Calculated properties

r2SCAN run on Sr2AlGe (Amm2, No. 38) finished: bulk modulus = 37 GPa
PBEsol run on NaBiSeTe (R3m) finished: bulk modulus = 33 GPa
PBEsol run on FrRbAg2Te2 (P-3m1, No. 164) finished: bulk modulus = 27 GPa
r2SCAN run on Sc3As2P (P-3m1, No. 164) finished: bulk modulus = 95 GPa
r2SCAN+rVV10 run on BaSrMgAs2 (Cmc21) finished: bulk modulus = 39 GPa
r2SCAN run on Dy3Pd2Ga9 (Immm, No. 71) finished: bulk modulus = 98 GPa
r2SCAN run on Mn2PtGa (P4/mmm, No. 123) finished: bulk modulus = 136 GPa
PBEsol run on LaSnBi (Cmcm) finished: bulk modulus = 57 GPa
r2SCAN run on ThVO4 (I41/amd) finished: bulk modulus = 163 GPa
r2SCAN+rVV10 run on Ba6RhIr (C2/m) finished: bulk modulus = 13 GPa
r2SCAN run on YCuO3 (Pnma, No. 62) finished: bulk modulus = 140 GPa
r2SCAN+rVV10 run on AgHg2AlTe4 (I-42m, No. 121) finished: bulk modulus = 46 GPa